Calculated properties

Calculations on monoclinic Ti6ON5 [#12] with r²SCAN yield an interband ε_2 at 3 eV of 2.7 and an interband ε_2 at 5 eV of 4.6.
With r2SCAN+rVV10, we obtain for rhombohedral ScHf3Te8 [#166] an interband ε_2 at 0.5 eV of 15, an interband ε_2 at 0.75 eV of 5.4, an interband ε_2 at 1 eV of 2.5, an interband ε_2 at 1.25 eV of 2.4, an interband ε_2 at 1.5 eV of 14 and an interband ε_2 at 2 eV of 12.
Calculations on Bi2Fe2O7 [Fd-3m] with r2SCAN+U yield an interband ε_2 at 0.5 eV of 14, an interband ε_2 at 0.75 eV of 14, an interband ε_2 at 1 eV of 7.4, an interband ε_2 at 1.25 eV of 3.8, an interband ε_2 at 1.5 eV of 3.1 and an interband ε_2 at 2 eV of 4.3.
With r²SCAN, we obtain for cubic ThRu2 [#227] an interband ε_2 at 0.5 eV of 122, an interband ε_2 at 0.75 eV of 113, an interband ε_2 at 1 eV of 82, an interband ε_2 at 1.25 eV of 79, an interband ε_2 at 1.5 eV of 36 and an interband ε_2 at 2 eV of 28.
Calculations on monoclinic Sr2Rh2Sn [#15] with r²SCAN yield an interband ε_2 at 3 eV of 8.4 and an interband ε_2 at 5 eV of 4.1.
With r²SCAN, we obtain for cubic Ca3GaN [#221] an interband ε_2 at 0.5 eV of 24, an interband ε_2 at 0.75 eV of 10, an interband ε_2 at 1 eV of 6.4, an interband ε_2 at 1.25 eV of 4.8, an interband ε_2 at 1.5 eV of 4.9 and an interband ε_2 at 2 eV of 4.7.
Calculations on orthorhombic Y2Ir3Si5 [#72] with r²SCAN yield an interband ε_2 at 3 eV of 12 and an interband ε_2 at 5 eV of 11.
Calculations on BaAg2BSe4 [I-42m] with r²SCAN yield an interband ε_2 at 3 eV of 2.0 and an interband ε_2 at 5 eV of 5.8.
Calculations on CsCl-type SmCd with r²SCAN yield an interband ε_2 at 3 eV of 13 and an interband ε_2 at 5 eV of 4.4.
Calculations on Ca3Au4Zn4 [Immm] with r²SCAN yield an interband ε_2 at 0.5 eV of 92, an interband ε_2 at 0.75 eV of 61, an interband ε_2 at 1 eV of 54, an interband ε_2 at 1.25 eV of 39, an interband ε_2 at 1.5 eV of 26 and an interband ε_2 at 2 eV of 13.
With r2SCAN+rVV10, we obtain for rhombohedral Pt2AsTe [#160] an interband ε_2 at 0.5 eV of 36, an interband ε_2 at 0.75 eV of 41, an interband ε_2 at 1 eV of 43, an interband ε_2 at 1.25 eV of 44, an interband ε_2 at 1.5 eV of 35 and an interband ε_2 at 2 eV of 19.
Calculations on orthorhombic YSc3Ir2 [#26] with r²SCAN yield an interband ε_2 at 3 eV of 14 and an interband ε_2 at 5 eV of 9.2.
With r²SCAN, we obtain for tetragonal Pd4Pt4Al [#139] an interband ε_2 at 3 eV of 11 and an interband ε_2 at 5 eV of 4.9.
With r2SCAN+rVV10, we obtain for YbGa2Se4 [Cccm] an interband ε_2 at 3 eV of 1.1 and an interband ε_2 at 5 eV of 8.1.
With r²SCAN, we obtain for hexagonal Y3Rh2PtSn3 [#189] an interband ε_2 at 3 eV of 15 and an interband ε_2 at 5 eV of 8.6.
Calculations on La2AgSi3 [Imm2] with r²SCAN yield an interband ε_2 at 0.5 eV of 29, an interband ε_2 at 0.75 eV of 32, an interband ε_2 at 1 eV of 22, an interband ε_2 at 1.25 eV of 27, an interband ε_2 at 1.5 eV of 21 and an interband ε_2 at 2 eV of 17.
Calculations on orthorhombic Y6Ru5Pt [#71] with r²SCAN yield an interband ε_2 at 3 eV of 9.3 and an interband ε_2 at 5 eV of 9.4.
Calculations on cubic CuSb2S4 [#227] with r²SCAN yield an interband ε_2 at 0.5 eV of 15, an interband ε_2 at 0.75 eV of 9.2, an interband ε_2 at 1 eV of 4.7, an interband ε_2 at 1.25 eV of 2.9, an interband ε_2 at 1.5 eV of 2.7 and an interband ε_2 at 2 eV of 5.5.
Calculations on monoclinic Li5ScSn6 [#10] with r²SCAN yield an interband ε_2 at 3 eV of 11 and an interband ε_2 at 5 eV of 6.0.
Calculations on orthorhombic WPt2 [#71] with r²SCAN yield an interband ε_2 at 0.5 eV of 24, an interband ε_2 at 0.75 eV of 23, an interband ε_2 at 1 eV of 28, an interband ε_2 at 1.25 eV of 34, an interband ε_2 at 1.5 eV of 29 and an interband ε_2 at 2 eV of 25.
Calculations on cubic NdIrSi [#198] with r²SCAN yield an interband ε_2 at 0.5 eV of 21, an interband ε_2 at 0.75 eV of 27, an interband ε_2 at 1 eV of 25, an interband ε_2 at 1.25 eV of 23, an interband ε_2 at 1.5 eV of 30 and an interband ε_2 at 2 eV of 22.
Calculations on monoclinic Zr2AgGa2 [#12] with r²SCAN yield an interband ε_2 at 0.5 eV of 53, an interband ε_2 at 0.75 eV of 45, an interband ε_2 at 1 eV of 37, an interband ε_2 at 1.25 eV of 29, an interband ε_2 at 1.5 eV of 23 and an interband ε_2 at 2 eV of 15.
Calculations on orthorhombic BaAgGe2 [#63] with r²SCAN yield an interband ε_2 at 3 eV of 10 and an interband ε_2 at 5 eV of 6.4.
With r²SCAN, we obtain for cubic Zn28In [#217] an interband ε_2 at 3 eV of 6.2 and an interband ε_2 at 5 eV of 1.3.